DFT results

formula; symmetry; system; method; remark; result; experimental value
Bi12GeO20; I23, #197; -; r²SCAN; -; "mean vibrational wavenumber of the Bi sublattice 105 cm^-1; mean vibrational wavenumber of the Ge sublattice 280 cm^-1; mean vibrational wavenumber of the O sublattice 371 cm^-1"; -
Sr4V2O9; P-3c1, #165; electron carriers; r2SCAN with spin–orbit coupling; The electrons are so heavy that they may hop rather than move in bands, which the calculation assumes; "S at carrier concentration 1e+18 cm⁻³ and T = 300 K -775 μV K⁻¹; S at carrier concentration 1e+19 cm⁻³ and T = 300 K -576 μV K⁻¹; S at carrier concentration 1e+20 cm⁻³ and T = 300 K -378 μV K⁻¹; S at carrier concentration 1e+21 cm⁻³ and T = 300 K -177 μV K⁻¹"; -
Rb3MgScHfO6; P-6c2; -; r2SCAN+rVV10; -; "D_calc 5.77 g cm⁻³; E_compound − E_competing phases 49 meV atom⁻¹; cohesive energy 5.52 eV per atom"; -
Zr2AlGe3; Amm2, #38; -; r²SCAN; -; "Re ε_r at 633 nm wavelength 11; ε_2 at 633 nm 21"; -
Ca3Zn2Si2; C2/m, #12; -; r²SCAN; -; "modulus of elasticity in shear 31.1 GPa; modulus of elasticity in tension 76.8 GPa; Poisson ratio 0.23; D_calc 3.19 g cm⁻³; B 45.0 GPa; universal anisotropy index A^U 1.0"; -
CaFeP2O7; P-1, #2; -; r2SCAN+U; -; "n-type DOS effective mass 5.6 m_e; effective density of states in the conduction band at 300 K 3.3e+20 cm^-3; gap to the next-higher conduction band in the same spin channel 0.00 eV; effective hole mass for density of states calculations 37 m_e; valence band effective density of states N_v at 300 K 5.6e+21 cm^-3; energy offset ΔE to the next same-spin valence band 0.00 eV"; -
C16H8Br8GaS4Se8; C2/c, #15; -; LDA; -; density of states within about 0.4 eV of the Fermi energy 0.072 states/eV per atom; -
I4/mmm MoSi2(001) on I41md TaP(001); -; -; r2SCAN+rVV10; -; shortest interatomic distance across the interface 2.54 Å; -
Sr5Sn3; I4/mcm, #140; -; r2SCAN with spin–orbit coupling; The undoped crystal's own electrons and holes change the coefficient by 10 μV/K or more up to 10²¹ per cm³ at 300 K, up to 10²¹ at 600 K and up to 10²¹ at 900 K, and the second set's often at heavier doping and lower temperature too. Those values, of which some even have their sign reversed, hang on the overlap, and on giving electrons and holes the same relaxation time. r2SCAN can close a real gap. HSE06 gives these bands no gap; "thermoelectric power of the undoped crystal at 300 K with density-of-states scattering -65 μV K⁻¹; thermoelectric power of the undoped crystal at 600 K with density-of-states scattering -71 μV K⁻¹; thermoelectric power of the undoped crystal at 900 K with density-of-states scattering -84 μV K⁻¹"; -
RbRu(SO4)2; C2/m, #12; -; HSE06; -; calculated lowest direct bandgap 2.41 eV; -
ZrS2; R-3m; -; HSE06 with spin–orbit coupling; -; thermoelectric power of the undoped crystal at 900 K with density-of-states scattering -91 μV K⁻¹; -
Ti6Al7; R-3m, #166; -; r²SCAN; metallic, and in good metals electrons carry most of the heat; "B/G ratio 1.19; longitudinal sound velocity 8.04 km s⁻¹; shear-wave speed c_s 5.06 km s⁻¹; Debye-averaged speed of sound 5.57 km s⁻¹; θ_D 658 K; κ_min 1.6 W/mK"; -
Sr2GaAsTe5; Cmc21, #36; -; r2SCAN+rVV10 shifted to the HSE06 gap; -; "long-wavelength refractive index 3.38; electronic part of the relative permittivity (ε_el) 11.4; optical constant n at 589 nm 5.06; birefringence Δn at long wavelengths 0.550; birefringence at 589 nm 2.584; photon energy at which the direct absorption coefficient reaches 1 μm⁻¹ 1.61 eV"; -
amorphous Ge0.31Te0.16Se0.53; -; -; r²SCAN; a learned potential made the glass; total dielectric constant (electronic + ionic) 13.262; -
Sr3MgY3S8; R-3m, #166; neutral yttrium vacancy, calculated in a cell of 30 atoms; r²SCAN; -; "mean outward displacement of first-shell atoms from the defect site 0.114 Å; greatest distance moved by any host atom 0.187 Å"; -
MgGaON; Pca21, #29; -; HISS; -; "calculated bandgap energy E_g from HISS 4.25 eV; calculated HISS minimum direct gap minus fundamental gap 0.02 eV"; -
Mg3V2O8 (magnesium orthovanadate); Cmce, #64; -; GGA-PBEsol; -; calculated direct band gap 3.365 eV; optical gap = 3.85 eV (fundamental absorption boundary, optical absorption)
Zr6ON2(001) surface; Pnnm, #58; top layer Zr2O, then Zr2N; r²SCAN; -; vacuum work function 2.98 eV; -
FeTiSbO6; P42nm, #102; -; r2SCAN+U; -; "298 K rms displacement ⟨u_c²⟩^(1/2) of iron atoms 0.056 Å; root mean square atomic displacement (Fe, ⊥ c, 298 K) 0.068 Å; 298 K rms displacement ⟨u_c²⟩^(1/2) of titanium atoms 0.055 Å; root mean square atomic displacement (Ti, ⊥ c, 298 K) 0.066 Å; 298 K rms displacement ⟨u_c²⟩^(1/2) of antimony atoms 0.048 Å; root mean square atomic displacement (Sb, ⊥ c, 298 K) 0.054 Å"; -
Zn2Ga2Bi; I4/mmm, #139; -; r²SCAN; -; "mean Bader basin volume V_Bader of Zn 16.3 Å^3; mean Bader basin volume V_Bader of Ga 18.2 Å^3; mean Bader basin volume V_Bader of Bi 28.5 Å^3"; -
wurtzite-stannite copper zinc tin sulfide; -; -; r²SCAN; -; "highest longitudinal piezoelectric constant e 0.27 C/m²; piezoelectric coefficient d_33 maximized over crystal orientation 2.8 pC/N; max. piezo charge constant d (shear mode) 4.3 pC/N; absolute value of the hydrostatic piezoelectric modulus d_h 0.6 pC/N; maximum longitudinal piezoelectric voltage coefficient 26.2 mV m/N; maximum piezoelectric coupling k² for the thickness mode 0.4 %"; -
BeCu2SiS4; Aem2, #39; -; r2SCAN+D3(BJ); -; mean atomic volume 16.3 A^3/atom; -
amorphous As0.05Te0.78Se0.06S0.11; -; -; r2SCAN+rVV10; "a learned potential made the glass; this method failed its lab check; its conductivities tend to be low"; κ_AF(600 K) 0.142 W/mK; -
PbS2 (lead(IV) sulfide); I4/mcm, #140; -; r2SCAN with spin–orbit coupling; The undoped crystal's own electrons and holes change the coefficient by 10 μV/K or more up to 10¹⁸ per cm³ at 300 K, up to 10¹⁹ at 600 K and up to 10¹⁹ at 900 K, and the second set's often at heavier doping and lower temperature too. Those values, of which some even have their sign reversed, hang on the gap, and on giving electrons and holes the same relaxation time. r2SCAN usually makes a gap too narrow. HSE06 gives these bands a gap of 0.25 eV; "thermopower S (undoped, T = 300 K) -48 μV K⁻¹; thermopower S (undoped, T = 600 K) -47 μV K⁻¹; thermopower S (undoped, T = 900 K) -44 μV K⁻¹"; -
tetragonal spinel cobalt manganite; -; -; r2SCAN+U; -; "size of the Mn NMR quadrupolar coupling C_Q 13.7 MHz; highest-frequency Mn NQR line 3.94 MHz; EFG V_zz (O) -3.34 ×10²¹ V/m²; η of the EFG at O 0.32; size of the O NMR quadrupolar coupling C_Q 2.07 MHz; highest-frequency O NQR line 0.608 MHz"; -
YPd4GaAl2; R-3m; -; r²SCAN; -; "mean Bader basin volume V_Bader of Y 15.7 Å^3; mean Bader basin volume V_Bader of Pd 22.6 Å^3; mean Bader basin volume V_Bader of Ga 11.3 Å^3; mean Bader basin volume V_Bader of Al 8.4 Å^3"; -
ZrIn2Ga; I4/mmm; at 1 GPa; HSE06; -; lowest Γ-point phonon frequency excluding acoustic modes (imaginary reported as negative) 90.59 cm^-1; -
Y2NiAs2; P63/mmc, #194; -; r²SCAN; -; bulk modulus B_0 102 GPa; -
Ca3Se2S; P-3m1; -; HSE06; -; calculated VBM–CBM gap 3.00 eV; -
Fm-3m Au(111) on R-3m CuGaO2(11-20), fit 3; -; -; r2SCAN+rVV10; this method failed a lab check: work of separation; work per unit area to separate the interface into two free surfaces 1.25 J m-2; -
LiCaI3; P21/m; -; r2SCAN+rVV10; -; stiffness coefficient c46 1.2 GPa; -
Cd0.745Zn0.255S; F-43m, #216; configurationally random alloy; HSE06; -; calculated VBM–CBM gap 2.32 eV; -